| crystal | space group | functional | remark | electronic heat capacity coefficient γ [mJ/(mol K²)] |
|---|---|---|---|---|
| Ca3NiAl3Si2 | P-62m | PBEsol+DMFT | - | 9.315 |
| Nb2Co | P-3m1 | PBEsol+DMFT | - | 23.424 |
| RhIrFe₂Al₄ | P4/mmm, No. 123 | PBEsol+DMFT | - | 19.424 |
| Al₂Ni₂Se₅ | P-3m1, No. 164 | PBEsol+DMFT | not the ground state | 13.761 |